{"formula": "NiCs₂TeO₆", "sg": "P3̄m1", "xc": "PET-MAD-S 1.6 (machine-learned potential)", "unit-cell volume (Z = 1) [Å³]": 182.3}
{"formula": "Y2LaNi", "sg": "P4mm", "xc": "PET-OMat-S (machine-learned potential)", "unit-cell volume (Z = 1) [Å³]": 109.6, "volume per atom [Å³]": 27.40}
{"formula": "NbCo2Ga", "sg": "Fm-3m", "xc": "SCAN", "unit-cell volume [Å³]": 208.7, "number of atoms in the cell": 16, "volume per atom [Å³]": 13.04}
{"formula": "SnSi₇Ge₈", "sg": "P4̄m2", "xc": "DFT (PBEsol)", "unit-cell volume [Å³]": 352.6, "number of formula units Z": 1}
{"formula": "Al₄NiPtIr₂", "sg": "P4mm", "xc": "DFT (PBEsol)", "unit-cell volume (Z = 1) [Å³]": 105.7}
{"formula": "MoPd3", "sg": "R-3m", "xc": "EAM (force field)", "unit-cell volume (hexagonal axes) [Å³]": 185.1, "number of formula units Z": 3}
{"formula": "AlNaSiO₄", "sg": "I4̄", "xc": "DFT (r2SCAN)", "unit-cell volume (14 atoms) [Å³]": 186.1}
{"formula": "Sn₂CP₄", "sg": "Aea2", "xc": "DFT (PBEsol)", "unit-cell volume (28 atoms) [Å³]": 663.2, "volume per atom [Å³]": 23.68}
{"formula": "ScB₅P₆", "sg": "Amm2", "xc": "GFN1-xTB (tight binding)", "unit-cell volume [Å³]": 368.7, "number of atoms in the cell": 24, "volume per atom [Å³]": 15.36}
{"formula": "LuKO₂", "sg": "R3̄m", "xc": "hybrid DFT (HSE06)", "unit-cell volume (hexagonal axes, Z = 3) [Å³]": 184.5}
{"formula": "SrRbCs₂SiS₄Br", "sg": "P2₁/c", "xc": "DFT (r2SCAN)", "unit-cell volume [Å³]": 1310, "number of formula units Z": 4}
{"formula": "F", "sg": "I4/m", "xc": "r2SCAN+D3(BJ)", "unit-cell volume [Å³]": 230.9, "number of atoms in the cell": 16}
{"formula": "TiTaP", "sg": "Pmmn", "xc": "MACE-MPA-0 (machine-learned potential)", "remark": "doubtful: it relaxed to a cell whose proportions differ from the given one's by over 8%", "unit-cell volume (6 atoms) [Å³]": 94.54}
{"formula": "Th3AmO8", "sg": "R-3m", "xc": "DFT (r2SCAN)", "unit-cell volume (hexagonal axes, Z = 3) [Å³]": 513.4, "volume per atom [Å³]": 14.26}
{"formula": "TaLi₂PO₆", "sg": "R3̄", "xc": "PET-OMAD-S (machine-learned potential)", "unit-cell volume (hexagonal axes) [Å³]": 267.9, "number of formula units Z": 3}
{"formula": "Sn₂Ag₂La", "sg": "I4/mmm", "xc": "DFT (PBEsol)", "unit-cell volume [Å³]": 237.9, "number of formula units Z": 2, "volume per atom [Å³]": 23.79}
{"formula": "KNaH₂", "sg": "R3m", "xc": "DFT (r2SCAN)", "unit-cell volume (hexagonal axes) [Å³]": 218.1, "number of formula units Z": 3}
{"formula": "alpha-VTeO₄", "sg": "P2₁/c", "xc": "r2SCAN+U+rVV10", "unit-cell volume [Å³]": 310.3, "number of formula units Z": 4}
{"formula": "Hf₃Rb₂Te₇", "sg": "P6₃/m", "xc": "r2SCAN+rVV10", "unit-cell volume [Å³]": 1798, "number of formula units Z": 4}
{"formula": "CoNiSn2", "sg": "P21/m", "xc": "DFT (r2SCAN)", "unit-cell volume [Å³]": 130.1, "number of formula units Z": 2}
{"formula": "MoUC₂", "sg": "Pnma", "xc": "MACE-MPA-0 (machine-learned potential)", "unit-cell volume [Å³]": 202.1, "number of formula units Z": 4}
{"formula": "silicon mononitride (SiN)", "sg": "Pnnm", "xc": "DFT (PBEsol)", "unit-cell volume [Å³]": 100.4, "number of atoms in the cell": 8}
{"formula": "Ge₂Si", "sg": "I4/mmm", "xc": "DFT (PBEsol)", "unit-cell volume (6 atoms) [Å³]": 104.2}
{"formula": "CoAuS₂", "sg": "R3̄m", "xc": "mBEEF", "unit-cell volume (hexagonal axes, 12 atoms) [Å³]": 201.4, "volume per atom [Å³]": 16.78}
{"formula": "Zn₄HgSTe₄", "sg": "Cm", "xc": "Stillinger-Weber (force field)", "unit-cell volume [Å³]": 546.8, "number of formula units Z": 2}
{"formula": "Y₃SbO₇", "sg": "Cmcm", "xc": "DFT (r2SCAN)", "unit-cell volume [Å³]": 581.2, "number of atoms in the cell": 44, "volume per atom [Å³]": 13.21}
{"formula": "Tl3PbCd2F9", "sg": "P-3m1", "xc": "DFT (r2SCAN)", "unit-cell volume [Å³]": 281.7, "number of atoms in the cell": 15}
{"formula": "Al₄Co₂Ir", "sg": "Cmmm", "xc": "DFT (LDA)", "unit-cell volume [Å³]": 184.4, "number of formula units Z": 2, "volume per atom [Å³]": 13.17}
{"formula": "PbGeCO", "sg": "P3m1", "xc": "SevenNet-0 (machine-learned potential)", "unit-cell volume [Å³]": 75.39, "number of formula units Z": 1}
{"formula": "VRuTa₃N₅", "sg": "P3m1", "xc": "DFT (PBEsol)", "unit-cell volume (10 atoms) [Å³]": 101.5}
{"formula": "YWO4", "sg": "Cmmm", "xc": "r2SCAN+U", "unit-cell volume [Å³]": 156.8, "number of formula units Z": 2, "volume per atom [Å³]": 13.07}
{"formula": "Si₂₀C₃", "sg": "Pm3̄n", "xc": "DFT (r2SCAN)", "unit-cell volume [Å³]": 879.1, "number of atoms in the cell": 46, "volume per atom [Å³]": 19.11}